Calculated properties

r²SCAN with HSE06 band edges run on NbInO4 in C2/m, no. 12, v_Nb defect finished: zero-phonon line for hole capture in charge state -2 = 2.56 eV, E_rel (h⁺ capture at q = -2) = 1.54 eV, mean phonon energy E_ph for capture of a hole by the -2 charge state = 39 meV, lower bound on the Huang–Rhys factor S for hole capture in charge state -2 = 39.2, classical activation energy for non-radiative capture of a hole by the defect with charge -2 = 0.17 eV, PL peak position for radiative hole capture by the -2 charge state = 1.02 eV
r²SCAN with HSE06 band edges run on BiSb3O9 in P21/m, no. 11, Si_Sb defect, 4f site at (0.47, 0.01, 0.7) finished: E_ZPL (electron capture, initial charge 0) = 2.52 eV, lattice reorganization energy λ (e⁻ capture, initial q = 0) = 1.11 eV, ⟨ħω⟩ (e⁻ capture, initial q = 0) = 59 meV, S (Huang–Rhys, lower bound) for e⁻ capture at q = 0 = 18.8, classical barrier for nonradiative electron capture in the 0 charge state = 0.45 eV, vertical emission energy for radiative electron capture by the 0 state = 1.41 eV
r²SCAN+rVV10 with HSE06 band edges run on Cs2LiScCl6 in R-3m, Cs vacancy, site 6c at 0 0 0.29 (remark: further charges may be stable) finished: E_ZPL (electron capture, initial charge 0) = 4.12 eV, lattice reorganization energy λ (e⁻ capture, initial q = 0) = 1.79 eV, ⟨ħω⟩ (e⁻ capture, initial q = 0) = 29 meV, S (Huang–Rhys, lower bound) for e⁻ capture at q = 0 = 60.7, classical barrier for nonradiative electron capture in the 0 charge state = 0.76 eV, vertical emission energy for radiative electron capture by the 0 state = 2.34 eV
r²SCAN with HSE06 band edges run on KZrHP2O8 in P2/c, no. 13, v_H defect finished: E_ZPL (electron capture, initial charge 0) = 4.56 eV, lattice reorganization energy λ (e⁻ capture, initial q = 0) = 1.22 eV, ⟨ħω⟩ (e⁻ capture, initial q = 0) = 96 meV, classical barrier for nonradiative electron capture in the 0 charge state = 2.28 eV, vertical emission energy for radiative electron capture by the 0 state = 3.34 eV, FWHM at 300 K of the luminescence from electron capture by a centre of charge 0 = 0.83 eV
r²SCAN+rVV10 with HSE06 band edges run on ordered Mg0.5Zn0.5Se in P3m1, no. 156, Se_i defect finished: E_ZPL (electron capture, initial charge +1) = 2.22 eV, lattice reorganization energy λ (e⁻ capture, initial q = +1) = 0.33 eV, ⟨ħω⟩ (e⁻ capture, initial q = +1) = 25 meV, S (Huang–Rhys, lower bound) for e⁻ capture at q = +1 = 13.2, classical barrier for nonradiative electron capture in the +1 charge state = 2.65 eV, vertical emission energy for radiative electron capture by the +1 state = 1.88 eV
r²SCAN with HSE06 band edges run on ZnSe2O5 in Pbcn, no. 60, F_O defect, 4c lattice site at (0, 0.43, 0.25) in reduced coordinates finished: zero-phonon line for hole capture in charge state 0 = 2.47 eV, E_rel (h⁺ capture at q = 0) = 1.41 eV, mean phonon energy E_ph for capture of a hole by the 0 charge state = 48 meV, lower bound on the Huang–Rhys factor S for hole capture in charge state 0 = 29.3, classical activation energy for non-radiative capture of a hole by the defect with charge 0 = 0.20 eV, PL peak position for radiative hole capture by the 0 charge state = 1.06 eV
r²SCAN with HSE06 band edges run on Y6SeO12 in R-3, no. 148, H_i defect finished: zero-phonon line for hole capture in charge state -1 = 2.08 eV, E_rel (h⁺ capture at q = -1) = 0.76 eV, mean phonon energy E_ph for capture of a hole by the -1 charge state = 59 meV, lower bound on the Huang–Rhys factor S for hole capture in charge state -1 = 12.9, classical activation energy for non-radiative capture of a hole by the defect with charge -1 = 0.57 eV, PL peak position for radiative hole capture by the -1 charge state = 1.31 eV
r²SCAN with HSE06 band edges run on Ti3O3N2 in Cm, no. 8, Mn_Ti defect, on the 2a site, fractional coordinates 0.73, 0, 0.89 (remark: further charges may be stable) finished: E_ZPL (electron capture, initial charge +1) = 1.83 eV, lattice reorganization energy λ (e⁻ capture, initial q = +1) = 0.77 eV, ⟨ħω⟩ (e⁻ capture, initial q = +1) = 63 meV, S (Huang–Rhys, lower bound) for e⁻ capture at q = +1 = 12.3, vertical emission energy for radiative electron capture by the +1 state = 1.05 eV
r²SCAN+rVV10 with HSE06 band edges run on CsNiCl3-type CdCsBr3, Cd_Cs defect finished: zero-phonon line for hole capture in charge state 0 = 2.33 eV, E_rel (h⁺ capture at q = 0) = 1.18 eV, mean phonon energy E_ph for capture of a hole by the 0 charge state = 12 meV, lower bound on the Huang–Rhys factor S for hole capture in charge state 0 = 97.7, classical activation energy for non-radiative capture of a hole by the defect with charge 0 = 0.28 eV, PL peak position for radiative hole capture by the 0 charge state = 1.15 eV
r²SCAN with HSE06 band edges run on YVO4 in Cmcm, Si on V's site (remark: further charges may be stable) finished: E_ZPL (electron capture, initial charge 0) = 3.66 eV, lattice reorganization energy λ (e⁻ capture, initial q = 0) = 0.85 eV, ⟨ħω⟩ (e⁻ capture, initial q = 0) = 61 meV, S (Huang–Rhys, lower bound) for e⁻ capture at q = 0 = 14.0, classical barrier for nonradiative electron capture in the 0 charge state = 2.30 eV, vertical emission energy for radiative electron capture by the 0 state = 2.80 eV
r²SCAN with HSE06 band edges run on orthorhombic CaGe2O5, Li_Ca defect (remark: further charges may be stable) finished: E_ZPL (electron capture, initial charge 0) = 3.23 eV, lattice reorganization energy λ (e⁻ capture, initial q = 0) = 1.24 eV, ⟨ħω⟩ (e⁻ capture, initial q = 0) = 61 meV, S (Huang–Rhys, lower bound) for e⁻ capture at q = 0 = 20.2, classical barrier for nonradiative electron capture in the 0 charge state = 0.80 eV, vertical emission energy for radiative electron capture by the 0 state = 1.99 eV
r²SCAN+rVV10 with HSE06 band edges run on SrAs in P-62m, no. 189, Se_As defect, 4h position, fractional coordinates 1/3, 2/3, 0.21 (remark: further charges may be stable) finished: E_ZPL (electron capture, initial charge 0) = 0.43 eV, lattice reorganization energy λ (e⁻ capture, initial q = 0) = 0.38 eV, ⟨ħω⟩ (e⁻ capture, initial q = 0) = 20 meV, S (Huang–Rhys, lower bound) for e⁻ capture at q = 0 = 19.1, classical barrier for nonradiative electron capture in the 0 charge state = 0.00 eV